Computed values

Formula; Space group; Theory; Result
SrFeOSe; Pnma; r²SCAN; average spin moment per Fe atom including induced moments 4 μB
KCaSb; P6_3/mmc; PBE0-1/3; theoretical minimum vertical band gap 2.276 eV
Zr4Pt4SiGe3; Pm; r²SCAN; "length of lattice vector a 6.684 Å; unit cell dimension b 3.966 Å; length of lattice vector c 7.670 Å; volumetric mass density 11.36 g/cm³; mean NN distance 2.599 Å; β angle of the conventional unit cell 90.31 deg"
Cu2MnSnTe2Se2; C2; r²SCAN+rVV10; "vibrational free energy at 50 K 23 meV per atom; vibrational free energy at 100 K 17 meV per atom; vibrational free energy at 200 K -8 meV per atom; vibrational free energy at 298 K -45 meV per atom; vibrational free energy at 600 K -202 meV per atom; vibrational free energy at 1000 K -469 meV per atom"